Computed values

r²SCAN gives tetragonal Sr₃Ge₄Se (I4/mcm, #140) a magnetic moment of 0.00 μB/formula unit.

r2SCAN+rVV10 gives FeRh2Te4 (C2/m) a total spin moment per formula unit of 0.00 μB.

PBEsol gives tetragonal Co₅Al (P4/mmm, #123) a magnetic moment per formula unit of 7.31 μB.

r²SCAN gives scheelite-type yttrium arsenate (I4₁/a, #88) a net magnetic moment of 0.00 μB per formula unit.

r²SCAN gives rhombohedral Fe₆Al₇ (R3̄m, #166) a total spin moment of 0.00 μB per formula unit.

r2SCAN+rVV10 gives La2Te (I4/mmm) a magnetic moment of 0.00 μB/formula unit.

PBE predicts that orthorhombic MgCeLuGe₂ (Cmmm, #65) (remark: another spin order may be lower) has a total spin moment per formula unit of 0.55 μB.

r²SCAN gives tetragonal Cs₂Mg₅Ga₃ (I4/mmm, #139) a net magnetic moment of 0.00 μB per formula unit.

r²SCAN predicts that cubic Mg₃Ni₂Ga (Fd3̄m, #227) has a total magnetic moment of 0.00 μB/formula unit.

r2SCAN+U gives monoclinic FeTa₂VO₈ (P2, #3) a total spin moment of 0.00 μB per formula unit.

HSE06 predicts that orthorhombic Co₃AgCu₄ (Pmm2, #25) (remark: another spin order may be lower) has a total magnetic moment per formula unit of 5.98 μB.

r²SCAN gives HfIr2 (Cmmm) a net moment per formula unit of 0.00 μB.

r²SCAN gives trigonal CuZnSi₂O₆ (P3m1, #156) (remark: another spin order may be lower) a magnetic moment per formula unit of 1.01 μB.

PBE predicts that Hf2MoTiO8 (P-42m) (remark: another spin order may be lower) has a magnetic moment of 2.00 μB per formula unit.

r²SCAN gives FeCoAg2 (P4/nmm) (remark: the magnetic order is undecided) a magnetic moment of 4.71 μB per formula unit.

r²SCAN gives Lu15Bi16ZrO48 (R3) a total magnetic moment per formula unit of 0.00 μB.

r²SCAN gives YbAu2 (I4/mmm) a magnetic moment per formula unit of 0.00 μB.

PBE gives MnCr2O6 (P42/mnm) a magnetic moment per formula unit of 1.00 μB.

r2SCAN+rVV10 gives Y4Sb3S (R-3m) a magnetic moment of 0.00 μB per formula unit.

r²SCAN predicts that tetragonal YMn₂Ru₄Si₂ (I4/mmm, #139) has a net moment of 0.00 μB/formula unit.

PBEsol predicts that orthorhombic Ru₂Ni₂Co (Immm, #71) (remark: another spin order may be lower) has a magnetic moment per formula unit of 1.05 μB.

r²SCAN gives monoclinic FeSe₂I (C2/m, #12) a total magnetic moment per formula unit of 0.00 μB.

r²SCAN gives hexagonal TaMnGe (P6̄2m, #189) a total spin moment of 2.68 μB per formula unit.

PBE gives RbVMoCl6 (P3m1) a magnetic moment of 0.00 μB per formula unit.

r²SCAN predicts that cubic Ti₃PtO (Pm3̄m, #221) (remark: doubtful; another spin order may be lower) has a net magnetic moment of 1.20 μB/formula unit.

WC gives hexagonal Mn₃As (P6₃22, #182) (remark: not the ground state) a total spin moment of 6.01 μB/formula unit.

r2SCAN+rVV10 predicts that monoclinic La₆PtP₂Se₃ (C2/m, #12) has a net magnetic moment of 0.53 μB per formula unit.

SCAN predicts that hexagonal MnFeBi (P6̄2m, #189) (remark: another spin order may be lower) has a total spin moment of 6.56 μB per formula unit.

rev-vdW-DF2 gives orthorhombic Ru₆Cd₅P (Immm, #71) (remark: another spin order may be lower) a net moment per formula unit of 1.87 μB.

r²SCAN predicts that RbTa(PO4)2 (R-3) has a total spin moment of 0.00 μB/formula unit.

revPBE gives trigonal CoInNi (P3m1, #156) a magnetic moment of 0.00 μB per formula unit.

HSEsol predicts that tetragonal K₃AgS₂ (P4₂/mcm, #132) has a magnetic moment of 0.00 μB/formula unit.